DFT results

| Compound | Space group | Method | Remark | Enthalpy of mixing ΔH_mix from the Fm-3m end members SrO and SrSe [meV/atom] |
|---|---|---|---|---|
| Sr4SeO3 | #221 | PBEsol | doubtful: the cell and its end members may not have kept one structure | 330.3 |